Simulation summary

At the a learned potential, harmonic, at constant volume, on a structure that the potential relaxed and DFT didn't level, K2BaSrAs2 (P-6m2) shows a harmonic heat capacity at 298 K by a learned potential of 146.4 J/(mol K).
At the a learned potential, harmonic, at constant volume, on a structure that the potential relaxed and DFT didn't level, MoSi2O5(AsO4) (Ccc2) shows a harmonic heat capacity at 298 K by a learned potential of 209 J/(mol K).
At the a learned potential, harmonic, at constant volume, on a structure that the potential relaxed and DFT didn't level, Ba5O4(O2) (Cm) shows a harmonic heat capacity at 298 K by a learned potential of 249 J/(mol K).
According to a learned potential, harmonic, at constant volume, on a structure that the potential relaxed and DFT didn't, CaAlF5 (Pnma) has a harmonic heat capacity at 298 K by a learned potential of 137.9 J/(mol K).